{"compound": "Na₂WCl₆", "space_group": "P2₁/c, No. 14", "method": "r2SCAN+U+rVV10", "effective mass of electrons [m0]": 7.00}
{"compound": "BaNiAs₂", "space_group": "Cmcm, No. 63", "method": "r²SCAN", "Im ε_inter at ħω = 0.5 eV": 42, "Im ε_inter at ħω = 0.75 eV": 34, "Im ε_inter at ħω = 1 eV": 23, "Im ε_inter at ħω = 1.25 eV": 18, "Im ε_inter at ħω = 1.5 eV": 16, "Im ε_inter at ħω = 2 eV": 13}
{"compound": "Cs2LiCuF6", "space_group": "P-3m1", "method": "r²SCAN", "energy above the convex hull [meV per atom]": 0.0, "cohesive energy E_c [eV per atom]": 3.82, "density ρ [g/cm^3]": 4.47}
{"compound": "NaLiThS₃", "space_group": "P2₁/m, No. 11", "method": "HSE", "calculated E_g^dir [eV]": 3.28, "calculated energy gap including spin-orbit interaction [eV]": 3.27, "calculated min. direct gap (incl. SOC) [eV]": 3.27}
{"compound": "ScGaO3", "space_group": "P63cm", "system": "electrons", "method": "r2SCAN + spin-orbit coupling", "maximum S²σ/τ at room temperature [×10¹⁰ W/(m K² s)]": 2.6, "maximum S²σ/τ at 900 K [×10¹⁰ W/(m K² s)]": 14}
{"compound": "NiBi₃Te", "space_group": "P2₁/m, No. 11", "method": "r2SCAN+rVV10", "principal component of the electric field gradient at the nickel site [×10²¹ V/m²]": 1.35, "asymmetry parameter of the electric field gradient at Ni": 0.03, "magnitude of the Ni quadrupole coupling constant [MHz]": 5.29, "highest-frequency Ni NQR line [MHz]": 2.65, "principal component of the electric field gradient at the tellurium site [×10²¹ V/m²]": -35.4, "asymmetry parameter of the electric field gradient at Te": 0.85}
{"compound": "h-BN", "system": "boron–nitrogen divacancy (VB–VN)", "method": "HSE", "net spin magnetic moment m_s at defect charge 0 [Bohr magnetons]": 0, "net spin magnetic moment m_s at defect charge -1 [Bohr magnetons]": 1}
{"compound": "Ba₂LaBiO₆", "space_group": "C2/m, No. 12", "system": "uniaxial ε_[010] = -4.5%, ε_⊥ = 0", "method": "HSE12", "calculated band gap [eV]": 4.31, "experiment": "unstrained Ba2LaBiO6 (monoclinic double perovskite, C2/m): optical gap 1.77 eV (powder, diffuse reflectance)"}
{"compound": "BaFe2O3", "space_group": "I41/amd", "method": "HSE", "calculated band gap [eV]": 1.81}
{"compound": "ZrTiFe₄", "space_group": "F4̄3m, No. 216", "method": "GGA-PBEsol", "remark": "doubtful", "elastic stiffness coefficient c44 [GPa]": 91.40, "max. atomic spin moment m_s [Bohr magnetons]": 1.696, "polycrystalline Poisson's ratio ν (Hill average)": 0.310, "speed of sound (longitudinal, polycrystalline) [km/s]": 5.955, "aggregate shear-wave velocity V_S [km/s]": 3.123, "Debye characteristic temperature from elastic data [K]": 441.6}
{"compound": "In₃Al₂PSb₄", "space_group": "R3m, No. 160", "system": "under biaxial strain of +3% in the (0001) plane, other dimensions fixed", "method": "r2SCAN+SOC", "strain energy per atom [meV per atom]": 20.08, "direction-averaged in-plane stress σ_ip (positive for tension) [GPa]": 3.243}
{"compound": "Tl2CrCl6", "space_group": "Fm-3m", "method": "HSE", "calculated band gap in one spin channel [eV]": 4.67}
{"compound": "hexagonal NbSi₂", "method": "r²SCAN", "Im ε_inter at ħω = 3 eV": 21, "Im ε_inter at ħω = 5 eV": 19}
{"compound": "szomolnokite (FeSO4·H2O)", "space_group": "C2/c", "method": "rVV10", "rigidity modulus μ of the isotropic aggregate [GPa]": 25.2, "isotropic modulus of elasticity E [GPa]": 65.4, "aggregate Poisson's ratio": 0.300, "elastic stiffness coefficient c11 [GPa]": 131, "elastic stiffness coefficient c12 [GPa]": 60.6, "elastic stiffness coefficient c13 [GPa]": 36.0}
{"compound": "Cs2AgEuCl6", "space_group": "Fm-3m", "method": "r2SCAN+rVV10", "nearest-neighbour bond length d(Ag–Cl) [Å]": 2.65, "nearest-neighbour bond length d(Eu–Cl) [Å]": 2.69, "nearest-neighbour bond length d(Cs–Cl) [Å]": 3.78}
{"compound": "Cu₃AsSe₂S₂", "space_group": "C2, No. 5", "system": "evaluated at temperature T = 300 K", "method": "r²SCAN", "lattice thermal conductivity along the a axis within a single 100 nm grain [W/mK]": 1.8, "lattice thermal conductivity κ_L of an individual 100 nm crystallite along the b axis [W/mK]": 2.0, "grain-interior phonon thermal conductivity parallel to c at 100 nm grain size [W/mK]": 2.0}